Simulation summary

Q: What does r2SCAN give for Pd9CoFe2 [P4/mmm]?
A: The shear modulus is 66.6 GPa, the tensile modulus is 178 GPa, the ν is 0.34, the volumetric mass density is 10.9 g/cm^3, the bulk modulus (K) is 184 GPa and the universal anisotropy index A^U is 0.87.

Q: What does r²SCAN+rVV10 give for SiC2N4 (110) on Bi2O2Se (101)?
A: The closest atomic contact across the interface is 2.55 Å.

Task: estimate the DD-r²SCANH with spin-orbit coupling result for ZrHf2LuN5 [Cmcm].
Answer: calculated band gap 1.17 eV

Task: estimate the r²SCAN shifted to the HSE06 gap result for Gd4O7BCl [P21/c].
Answer: optical absorption edge at 1 μm⁻¹ (direct transitions only) 6.40 eV, calculated onset energy in excess of the band gap E_g 0.26 eV, optical absorption edge at 10 μm⁻¹ (direct transitions only) 6.70 eV, direct absorption coefficient at 589 nm 0.00 per μm and ideal solar cell efficiency η (thickness L = 0.5 μm, direct absorption) 0.0 %

Task: estimate the r2SCAN result for Cu2BaS3 [Immm].
Answer: σ_abs/V for a small spherical nanoparticle in water at λ = 400–700 nm 24 μm²/μm³ and σ_abs/V for a small spherical nanoparticle in water at λ = 700–1350 nm 13 μm²/μm³

Q: What does r²SCAN shifted to the HSE06 gap give for IrCa2O4 [Pbca]?
A: The long-wavelength limit of the optical refractive index n_∞ is 3.31, the electronic part of the relative permittivity (ε_el) is 11.0, the static electronic birefringence is 1.500, the optical anisotropy Δn (589 nm) is 0.926, the optical absorption edge at 1 μm⁻¹ (direct transitions only) is 1.45 eV and the calculated onset energy in excess of the band gap E_g is 0.04 eV.

Q: What does r²SCAN with HSE06 band edges give for Sn(Zn) in Sn2Zn2AsP3 [C2] (in the growth limit that most favours this defect)?
A: The defect formation energy of the +2 charge state for E_F at the valence band edge is -0.52 eV, the defect formation energy of the +1 charge state for E_F at the valence band edge is 0.69 eV, the defect formation energy of the 0 charge state for E_F at the valence band edge is 1.91 eV, the defect formation energy of the -1 charge state for E_F at the valence band edge is 3.72 eV and the defect formation energy of the -2 charge state for E_F at the valence band edge is 5.25 eV.

Task: estimate the r2SCAN result for Zn2Rh3Ti2 [C2/m].
Answer: 3d orbital population per Ti atom (occupied states) 2.8, E_F-referenced center of mass of the occupied Ti 3d partial DOS -2.71 eV, 4d orbital population per Rh atom (occupied states) 8.4, E_F-referenced center of mass of the occupied Rh 4d partial DOS -3.06 eV, 3d orbital population per Zn atom (occupied states) 10 and E_F-referenced center of mass of the occupied Zn 3d partial DOS -7.41 eV